compound & space group & method & result \\
\hline
Mg2GeS4 & I-42m & r2SCAN meta-GGA & magnitude of C_Q(Ge) 6.81 MHz; maximum germanium nuclear quadrupole resonance (NQR) frequency 1.14 MHz; V_zz(S) 14.1 ×10²¹ V/m²; EFG asymmetry parameter η at the S site 0.36; magnitude of C_Q(S) 23.6 MHz; maximum sulfur nuclear quadrupole resonance (NQR) frequency 12.1 MHz \\
triclinic CoSb₂S₂O₄F₁₂ & P-1 & r2SCAN+U+rVV10 & magnitude of C_Q(Sb) 99.3 MHz; maximum antimony nuclear quadrupole resonance (NQR) frequency 29.0 MHz; V_zz(S) -18.0 ×10²¹ V/m²; EFG asymmetry parameter η at the S site 0.52; magnitude of C_Q(S) 30.2 MHz; maximum sulfur nuclear quadrupole resonance (NQR) frequency 15.7 MHz \\
BaCaTc2O8 & P-3m1 & r2SCAN meta-GGA & magnitude of C_Q(Ca) 2.87 MHz; maximum calcium nuclear quadrupole resonance (NQR) frequency 0.615 MHz; V_zz(Tc) -11.5 ×10²¹ V/m²; EFG asymmetry parameter η at the Tc site 0.50; magnitude of C_Q(Tc) 35.8 MHz; maximum technetium nuclear quadrupole resonance (NQR) frequency 5.84 MHz \\
orthorhombic MgMnF₄ & Cmmm & r2SCAN+U & magnitude of C_Q(Mn) 8.18 MHz; maximum manganese nuclear quadrupole resonance (NQR) frequency 2.38 MHz \\
monoclinic Cd₃AsI₂Cl & Pm & r2SCAN+rVV10 & magnitude of C_Q(Cl) 17.4 MHz; maximum chlorine nuclear quadrupole resonance (NQR) frequency 8.76 MHz \\
hexagonal ScNbGaC & P-6m2 & r2SCAN meta-GGA & magnitude of C_Q(Nb) 22.5 MHz; maximum niobium nuclear quadrupole resonance (NQR) frequency 3.75 MHz; V_zz(C) -0.01 ×10²¹ V/m² \\
monoclinic K₂LiBiCl₆ & P2₁/c & r2SCAN+rVV10 & magnitude of C_Q(Li) 0.019 MHz; maximum lithium nuclear quadrupole resonance (NQR) frequency 0.010 MHz; V_zz(Bi) -2.10 ×10²¹ V/m²; EFG asymmetry parameter η at the Bi site 0.40; magnitude of C_Q(Bi) 21.5 MHz; maximum bismuth nuclear quadrupole resonance (NQR) frequency 3.53 MHz \\
Cs2UOI5 & I4mm & r2SCAN+U & magnitude of C_Q(O) 0.271 MHz; maximum oxygen nuclear quadrupole resonance (NQR) frequency 0.081 MHz \\